DFT results

We ran r²SCAN on CeNi2Zr (Pmmn) and found that its volume of the unit cell (8 atoms) is 146.2 Å³.
We ran r2SCAN+rVV10 on NaRbTe2 (P63/mmc) and found that its cell volume V (8 atoms) is 321.0 Å³.
We ran PET-OMAD-S (machine-learned potential) on GaLi2Se4Tl (Fmm2) and found that its cell volume V is 787.7 Å³ and its number of formula units Z is 4.
We ran r2SCAN+U on perovskite strontium chromite and found that its conventional cell volume is 55.65 Å³ and its number of atoms in the cell is 5.
We ran GGA-PBE on beta-silicon nitride (P63/m) and found that its conventional cell volume is 148.7 Å³ and its number of formula units Z is 2.
We ran r²SCAN on Th3P4-type As4Pa3 and found that its unit cell volume is 636.2 Å³ and its number of atoms in the cell is 28.
When Ge4Pd3Th2 (Cmcm) is calculated with r²SCAN, the unit cell volume is 703.4 Å³ and the number of formula units Z is 4.
We ran GGA-PBEsol on AgCuScSn (F-43m) and found that its unit cell volume (16 atoms) is 279.1 Å³.
We ran LDA on TiP-type zirconium monophosphide and found that its unit cell volume (8 atoms) is 142.0 Å³.
We ran GGA-PBEsol on CrNTi2 (R3m) and found that its volume of the unit cell (hexagonal axes, 12 atoms) is 146.0 Å³.
We ran r2SCAN+D3(BJ)-ATM+SOC on Au3Zn (Cmmm) (remark: doubtful: it relaxed to a cell whose proportions differ from the given one's by over 8%) and found that its volume of the unit cell (Z = 2) is 132.3 Å³.
We ran r²SCAN on NbWB2 (Amm2) and found that its volume of the unit cell is 86.56 Å³ and its number of atoms in the cell is 8.
When AlCo2Nb (P4/mmm) is calculated with SevenNet-0 (machine-learned potential), the conventional cell volume (Z = 1) is 52.45 Å³.
We ran r²SCAN on Hf5Te4 (I4/m) and found that its conventional cell volume is 434.0 Å³, its number of atoms in the cell is 18 and its volume per atom is 24.11 Å³.
We ran GGA-PBEsol on As2Mo3P (R32) and found that its unit cell volume (hexagonal axes, 18 atoms) is 275.0 Å³ and its volume per atom is 15.28 Å³.
We ran PET-OMAD-S (machine-learned potential) on SeTeZn2 (P-4m2) and found that its unit-cell volume is 100.5 Å³ and its number of formula units Z is 1.
When Hg4MgSe2Te3 (I-4m2) is calculated with r2SCAN+rVV10, the cell volume V is 642.5 Å³ and the number of formula units Z is 2.
We ran HSE03 on Cd2GaLiS4 (I-42m) and found that its cell volume V is 365.6 Å³ and its number of formula units Z is 2.
We ran HSEsol on AlB3P2As2 (P3m1) and found that its unit-cell volume (8 atoms) is 114.5 Å³.
When Ca2GeMg2Si (Pmc21) is calculated with MACE-MPA-0 (machine-learned potential), the cell volume V (12 atoms) is 277.6 Å³.
When CrMnO5P (C2/c) is calculated with r2SCAN+U, the volume of the conventional unit cell is 358.1 Å³ and the number of formula units Z is 4.
When inverse perovskite Ba3PbO (Pm-3m) is calculated with PBE+D3(BJ), the unit cell volume (5 atoms) is 169.2 Å³ and the volume per atom is 33.83 Å³.
We ran r2SCAN+rVV10 on LiNaSc2Te4 (P3m1) and found that its unit-cell volume is 227.1 Å³ and its number of formula units Z is 1.
When In3N4Ti (Pm-3m) is calculated with GFN1-xTB (tight binding), the unit cell volume (Z = 1) is 96.13 Å³.
We ran r2SCAN+U on As4Co3Mg3O16 (P21/c) and found that its unit cell volume (Z = 2) is 631.3 Å³.
When BiCs2CuF6 (Fm-3m) is calculated with MACE-MPA-0 (machine-learned potential), the volume of the unit cell (Z = 4) is 797.4 Å³.
We ran MACE-MPA-0 (machine-learned potential) on SnPbGeSiO8 (Pmmm) and found that its unit-cell volume (12 atoms) is 136.3 Å³.
We ran HSE on Tl2S (P-3m1) and found that its unit cell volume is 100.2 Å³, its number of atoms in the cell is 3 and its volume per atom is 33.41 Å³.
When H2LiP3 (P6122) is calculated with r²SCAN, the cell volume (36 atoms) is 632.2 Å³.
When NZr2 (I41/amd) is calculated with GGA-PBEsol, the volume of the unit cell is 192.0 Å³, the number of atoms in the cell is 12 and the volume per atom is 16.00 Å³.
When Ba2HfZrSO5 (Imma) is calculated with GGA-PBE, the volume of the conventional unit cell (Z = 4) is 669.5 Å³.
We ran r²SCAN on AlCdF7Sr (P21/c) and found that its unit cell volume is 492.4 Å³, its number of atoms in the cell is 40 and its volume per atom is 12.31 Å³.